DFT results

BaMg2P2 (Fddd) | r2SCAN+rVV10 | 5p-projected electron count per Ba site in the occupied bands: 6.0 | Ba 5p-band center vs. VBM (occupied states): -13.27 eV | 3p-projected electron count per P site in the occupied bands: 5.0 | P 3p-band center vs. VBM (occupied states): -1.67 eV
TlNiCo3O8 (C2/m) | r2SCAN+U | mh* (∥ a): 1.5 m_e | hole effective mass along the b axis: 3.1 m_e